{"formula": "Ca2ZnS3", "sg": "P-3m1", "xc": "BLYP", "conventional cell volume (6 atoms) [Å³]": 132.1}